{"formula": "Ba1 Ni1 O8 Se2", "sg": "R-3, #148", "xc": "DFT (LDA)", "total magnetic moment [μB per formula unit]": 2.00}
{"formula": "Co2 In1 Ti1", "sg": "Fm-3m, #225", "xc": "DFT (LDA)", "remark": "other calculations of this phase find no net moment", "total magnetic moment [μB per formula unit]": 0.91}
{"formula": "Na2CuAlAs2", "sg": "Ibam", "xc": "DFT-r2SCAN", "total magnetic moment [μB per formula unit]": 0.00}
{"formula": "thallium gallium telluride", "sg": "C2, #5", "xc": "DFT-r2SCAN", "total magnetic moment [μB per formula unit]": 0.00}